Calculated properties

- C₁₀H₄AgN₂S₈ [Pnnm]: r2SCAN+rVV10 interband part of Im ε(ω) at a photon energy of 0.5 eV 0.00, interband part of Im ε(ω) at a photon energy of 0.75 eV 0.47, interband part of Im ε(ω) at a photon energy of 1 eV 3.5, interband part of Im ε(ω) at a photon energy of 1.25 eV 5.0, interband part of Im ε(ω) at a photon energy of 1.5 eV 1.1, interband part of Im ε(ω) at a photon energy of 2 eV 0.18
- Y₂CeCs₃Se₆ [C2/m]: r2SCAN+rVV10 avg. Bader vol. (Cs) 37.4 Å³, avg. Bader vol. (Ce) 21.4 Å³, avg. Bader vol. (Y) 15.6 Å³, avg. Bader vol. (Se) 38.5 Å³
- Li3YPu2Te6 [C2/m]: r2SCAN+rVV10 electron density-of-states effective mass 13 m₀, effective DOS Nc (T = 300 K) 1.1e+21 cm⁻³, energy of the next same-spin conduction band above the lowest conduction band 0.00 eV, hole effective mass mp* 0.71 m₀, hole density-of-states effective mass 0.84 m₀, VB effective density of states at room temperature 1.9e+19 cm⁻³
- AuPdCa₄ [C2/c]: r2SCAN ρλ figure of merit along the worst transport axis 34.4 ×10⁻¹⁶ Ω m²